Q: What does r2SCAN meta-GGA give for the (100) surface of YRhAu2 (I4/mmm) (8.0 Å film)?
A: The electron work function is 3.93 eV.